{"compound": "As2FeO6", "space_group": "No. 12", "method": "r²SCAN+U", "compression modulus [GPa]": 163}
{"compound": "LaPd6Cu6", "space_group": "Immm", "method": "r2SCAN", "compression modulus [GPa]": 149}
{"compound": "FeZn4", "space_group": "No. 87", "method": "r2SCAN", "compression modulus [GPa]": 109}
{"compound": "BiRhTe", "space_group": "No. 31", "method": "r2SCAN", "compression modulus [GPa]": 99}